| crystal | functional | volume of the conventional unit cell (Z = 2) [Å³] |
|---|---|---|
| β-Sn-type InSb | PBE+D3(BJ) | 108.0 |